* CdI2-type RhTe2: vdW-DF-cx formation energy per atom -0.38 eV per atom
* BaBe2VF8 in No. 148: r2SCAN+U formation energy per atom -3.60 eV per atom
* CaCoF4 in No. 140: r2SCAN+U formation energy per atom -3.27 eV per atom
* Ba2TiOF6 in No. 9: HSE06 formation energy per atom -3.84 eV per atom
* In4BAs4Sb in No. 160: HSE06 (remark: doubtful: it includes the strain energy of another functional's geometry) formation energy per atom -0.01 eV per atom
* TiVNi6 in Cmmm: PBEsol formation energy per atom -0.36 eV per atom
* Si3GeC4 in No. 8, Cm atomic arrangement with 38% mixed pairs: PET-MAD-S 1.6 (machine-learned potential) formation energy per atom -0.16 eV per atom
* Fe7Ni in No. 229: r²SCAN formation energy per atom -0.04 eV per atom
* NpMn2 in Fd-3m: r²SCAN formation energy per atom -0.02 eV per atom
* Sc2GaN3 in Imm2: r²SCAN formation energy per atom -1.41 eV per atom
* V15W in Cmmm: HSE06 (remark: doubtful: it relaxed to a cell whose proportions differ from the given one's by over 8%) formation energy per atom -0.02 eV per atom
* Ba2AsCl in No. 123: PET-MAD-S 1.6 (machine-learned potential) formation energy per atom -1.98 eV per atom
* Ca4ZnO5 in I4: r²SCAN formation energy per atom -2.85 eV per atom
* CaYbI4 in No. 10: r2SCAN+rVV10 formation energy per atom -1.79 eV per atom
* Ti2VB2 in No. 127: r²SCAN formation energy per atom -0.71 eV per atom
* TaPt3 in P21/m, on the r2SCAN structure: RPA formation energy per atom -0.76 eV per atom
* NbW10Mo3As in No. 129: r²SCAN formation energy per atom -0.05 eV per atom
* SrPt2S4 in P21/m: r²SCAN formation energy per atom -0.97 eV per atom
* V4TiSSe9 in No. 156: rVV10 formation energy per atom -0.76 eV per atom
* BaSr3In2 in No. 26: r²SCAN formation energy per atom -0.42 eV per atom
* Bi(IO3)(SO4) in No. 14: r2SCAN+rVV10 formation energy per atom -1.12 eV per atom
* Ti3VFe4Sb4 in No. 215: r²SCAN formation energy per atom -0.30 eV per atom
* CuWO4 in No. 2: r²SCAN formation energy per atom -1.75 eV per atom [lab value: formation enthalpy -1105 kJ/mol, or -1.9088 eV/atom (298 K)]
* Cs2RbVBr6 in No. 225: r2SCAN+U+rVV10 formation energy per atom -1.65 eV per atom